Calculated properties

## VLaN3 (#1)
r2SCAN results
energy of formation: -1.23 eV per atom

## MoNb3S8 (#160), biaxial ε∥ = -1.5%, (0001) plane
GFN1-xTB (tight binding) results
remark: doubtful: it relaxed to a cell whose proportions differ from the given one's by over 8%
volume: 15.7 Å³ per atom

## niningerite (MgS), free carriers (electrons)
PBEsol on HSE06 bands results
drift mobility at 300 K: 170 cm²/(V s)
weighted mobility at 300 K: 100 cm²/(V s)
diffusion coefficient at 300 K: 4.4 cm²/s
momentum relaxation time at 300 K: 33 fs
acoustic branches share of resistance to nearest 5 percent: 0.00
conductivity mass at 300 K: 0.35 m_e

## OsCoKP2 (#119)
r2SCAN results
mean Bader basin volume (K): 20.2 Å³
mean Bader basin volume (Co): 12.0 Å³
mean Bader basin volume (Os): 19.1 Å³
mean Bader basin volume (P): 22.3 Å³

## largely disordered NiPb deposited on a-Al2O3, with 7 O/nm² at the interface
r2SCAN results
remark: a learned potential made the glass; this method failed its lab check
effective work function: 4.944 eV

## LiAgGeO2 (I-4)
r2SCAN results
volume: 15.1 Å³ per atom

## SnHg2SiAs4 (#82), neutral Si vacancy, Si-rich conditions
r2SCAN+rVV10 results
defect formation energy: 1.45 eV

## Rh2TiMg (#225)
r2SCAN results
states at the Fermi level: 0.14 per eV per atom

## AlNi4 (#87)
r2SCAN results
mean spins with what they induce (Ni): 0.38 μB

## Sr6CdSn(BO3)6 (R-3)
r2SCAN results
highest phonon frequency: 1367 cm-1
highest longitudinal phonon frequency at gamma: 1367 cm-1
mean phonon frequency: 467 cm-1
Debye temperature of the mean phonon frequency: 896 K
widest phonon gap: 216 cm-1
zero point energy: 86.9 meV/atom

## paracelsian (Al2BaSi2O8)
r2SCAN results
field gradient Vzz (Ba): 8.72 ×10²¹ V/m²
field gradient's asymmetry (Ba): 0.33
quadrupole coupling size (Ba): 49.8 MHz
highest NQR line (Ba): 25.3 MHz

## NbGa3Ra3Si2O14 (#150)
r2SCAN results
field gradient Vzz (Nb): -5.89 ×10²¹ V/m²
field gradient's asymmetry (Nb): 0.00
quadrupole coupling size (Nb): 45.6 MHz
highest NQR line (Nb): 7.59 MHz
field gradient Vzz (Si): -2.24 ×10²¹ V/m²
field gradient's asymmetry (Si): 0.00

## Au2CsCl2I (#11)
vdW-DF-cx results
volume: 29.8 Å³ per atom

## Sn3CdCs2Se8 (#19), at the r2SCAN+rVV10 geometry
r2SCAN0 results
theoretical least direct gap: 2.88 eV
lab value: band gap = 2.16 eV (orthorhombic)

## CuYPH (#129)
r2SCAN results
field gradient Vzz (P): 2.24 ×10²¹ V/m²
field gradient's asymmetry (P): 0.00
field gradient Vzz (H): -0.01 ×10²¹ V/m²

## Fe2P2O7 (P21/c)
r2SCAN+U results
elastic constant (C44): 61.4 GPa
elastic constant (C55): 64.7 GPa
elastic constant (C66): 73.0 GPa
elastic constant (C15): 8.9 GPa
elastic constant (C25): -1.5 GPa
elastic constant (C35): 32.0 GPa